## Al2Ga2P2AsSb (space group Pmm2, No. 25)
HSE06 results
mean distance from Al to its 4 nearest neighbours: 2.466 Å